First-principles data

formula  symmetry  theory  average Sc-site bond length (3 nearest neighbors) [Å]
monoclinic LaSc₂F₃At₆  Cm  r2SCAN+D3(BJ)  2.286